First-principles data

| crystal | space group | functional | remark | result |
|---|---|---|---|---|
| monoclinic BaCaY2O8 | Cm, No. 8 | GGA-PBEsol | - | cell volume (24 atoms) 347.5 Å³ |
| antifluorite potassium hexabromorhenate(IV) | Fm-3m, No. 225 | r²SCAN | not the ground state | unit cell volume 1136 Å³; number of formula units Z 4; volume per atom 31.57 Å³ |
| orthorhombic Mg2(SO4)S | P212121, No. 19 | r2SCAN+rVV10 | - | volume of the conventional unit cell 416.0 Å³; number of atoms in the cell 32 |
| cubic Ag7Ge | Fm-3m, No. 225 | OFR2 | - | volume of the conventional unit cell 538.6 Å³; number of atoms in the cell 32 |
| LaTh3Bi4 | Cmmm | r²SCAN | - | volume of the conventional unit cell (Z = 2) 555.8 Å³ |
| monoclinic Fe3Co2Ni2 | Cm, No. 8 | GGA-PBEsol | - | volume of the unit cell 152.1 Å³; number of atoms in the cell 14; volume per atom 10.87 Å³ |
| tetragonal HfW2N | P4/nmm, No. 129 | r2SCAN-L | - | cell volume V 111.8 Å³; number of formula units Z 2 |
| tetragonal LiO2Br | P42/ncm, No. 138 | rev-vdW-DF2 | - | cell volume V 225.1 Å³; number of formula units Z 4; volume per atom 14.07 Å³ |
| rhombohedral TiVO2 | R-3m, No. 166 | GGA-PBE | - | unit cell volume (hexagonal axes, Z = 3) 117.0 Å³ |
| Nb3Ru5B2 | P4/mbm | r²SCAN | - | conventional cell volume 265.4 Å³; number of atoms in the cell 20 |
| Y3GeS2 | Immm | r²SCAN | - | unit cell volume (Z = 2) 272.9 Å³; volume per atom 22.74 Å³ |
| tetragonal AuCu4 | I4/m, No. 87 | EAM (force field) | - | unit cell volume 129.1 Å³; number of atoms in the cell 10 |
| orthorhombic FeCd2 | Cmcm, No. 63 | HSE | - | conventional cell volume 223.6 Å³; number of atoms in the cell 12 |
| CsRh8Be2Al4Te2 | P4/mmm | r²SCAN | - | cell volume 287.1 Å³; number of formula units Z 1; volume per atom 16.89 Å³ |
| trigonal InAl3Sb3As | P3m1, No. 156 | PET-OMat-S (machine-learned potential) | - | unit cell volume (8 atoms) 239.6 Å³; volume per atom 29.95 Å³ |
| monoclinic TlLaP2Se6 | P21/c, No. 14 | r2SCAN+rVV10 | - | volume of the conventional unit cell (40 atoms) 1073 Å³ |
| Ag2NiSn | Fm-3m | GGA-PBEsol | - | volume of the unit cell (Z = 4) 261.7 Å³ |
| trigonal ScLiS2 | P3m1, No. 156 | GGA-PBEsol | - | volume of the unit cell 75.95 Å³; number of atoms in the cell 4 |
| orthorhombic Co4GaAl2Sn | Pmmm, No. 47 | r²SCAN | - | cell volume V (Z = 1) 99.19 Å³ |
| 2H-chromium disulfide | P63/mmc, No. 194 | r2SCAN+rVV10 | - | unit cell volume (Z = 2) 101.6 Å³; volume per atom 16.94 Å³ |
| Ge5SSe2Te2 | R3m | PET-OMAD-S (machine-learned potential) | - | unit cell volume (hexagonal axes) 690.3 Å³; number of formula units Z 3; volume per atom 23.01 Å³ |
| triclinic Si5Ge3 | P1, No. 1 | optB88-vdW | - | unit cell volume 159.9 Å³; number of formula units Z 1 |
| trigonal NiCoTe3 | P312, No. 149 | r2SCAN+rVV10 | - | volume of the unit cell 411.4 Å³; number of atoms in the cell 20 |
| cristobalite-type boron phosphate | - | GGA-PBEsol | - | unit cell volume (Z = 2) 127.9 Å³ |